Computed values

Compound, Space group, Case, Method, Remark, Result
H5NBr2, Imm2, -, PET-MAD-S 1.6+D3(BJ) (machine-learned potential), -, G_VRH 4.90 GPa; Young's modulus (Voigt–Reuss–Hill average) 13.11 GPa; Poisson's ratio from the Hill-averaged bulk and shear moduli 0.337
Co3Ni2Pt3, Immm, -, r2SCAN, -, E_form -0.1 eV per atom
Ti3Cu2Zn, P4/mmm, -, r2SCAN, -, E_form -0.1 eV per atom
Ga2GeO5, Cmcm, germanium antisite on the gallium site, r2SCAN with HSE06 band edges, further charges may be stable, number of unpaired electrons (q = +1) 0.00; number of unpaired electrons (q = 0) 1
TaCo4Be3, P4/mmm, -, r2SCAN, -, average volume per atom 10 Å3/atom
hexagonal Nb3Se4(10-10) deposited on cubic Li2Se(110), -, -, r2SCAN+rVV10, -, shortest distance across the interface 2.53 Å; interfacial dipole energy 0.02 eV
iron(III) titanate, C2/c, -, r2SCAN+U, -, elastic stiffness C11 291 GPa; elastic stiffness C12 151 GPa; elastic stiffness C13 152 GPa; elastic stiffness C22 356 GPa; elastic stiffness C23 137 GPa; elastic stiffness C33 330 GPa
copper(I) tetrathiophosphate, I-42m, electron transport, HSE06 + SOC, -, "S (300 K, doping 1e+18 cm⁻³) -499 uV/K; S (300 K, doping 1e+19 cm⁻³) -304 uV/K; S (300 K, doping 1e+20 cm⁻³) -133 uV/K; S (300 K, doping 1e+21 cm⁻³) -47 uV/K"
SrBiS2Cl, C2/m, -, HSE06, without LO-TO splitting, highest-frequency Γ mode without LO–TO splitting 309 cm⁻¹
Sc2Fe, I4/mmm, -, r2SCAN, -, bulk modulus B0 70 GPa
SrCu2Al5, Immm, -, r2SCAN, -, R at λ = 450 nm 65 %; R at λ = 550 nm 64 %; R at λ = 633 nm 58 %; R at λ = 650 nm 58 %
K2ZrTe3, P21/c, -, HSE06, -, calculated minimum direct band gap 0.80 eV; calculated fundamental gap including spin–orbit effects 0.67 eV